compound	space group	method	result
TaCrNi6	Pmm2	r2SCAN meta-GGA	formation energy relative to the convex hull 23 meV/atom; cohesion energy 5.07 eV atom⁻¹; density of states at the Fermi level 0.70 per eV per atom; Sommerfeld parameter γ from the bare DOS at EF 13.28 mJ/(mol K²); ρ 10.56 g cm⁻³; formation enthalpy with spin-orbit coupling -0.150 eV atom⁻¹
Ag3Co5	Pmm2, No. 25	PBEsol+DMFT	γel 253.84 mJ/(mol K²)
Ba2YWO6	P42/m, No. 84	r2SCAN+U	lattice vibrational entropy at 50 K 26 J/(mol K); lattice vibrational entropy at 100 K 83 J/(mol K); lattice vibrational entropy at 200 K 185 J/(mol K); lattice vibrational entropy at 298 K 262 J/(mol K); lattice vibrational entropy at 600 K 419 J/(mol K); lattice vibrational entropy at 1000 K 542 J/(mol K)
Y2PtCuAl4	Amm2, No. 38	r2SCAN meta-GGA	formation energy relative to the convex hull 6 meV/atom; cohesion energy 4.82 eV atom⁻¹; density of states at the Fermi level 0.23 per eV per atom; Sommerfeld parameter γ from the bare DOS at EF 4.40 mJ/(mol K²); ρ 6.11 g cm⁻³; formation enthalpy with spin-orbit coupling -0.793 eV atom⁻¹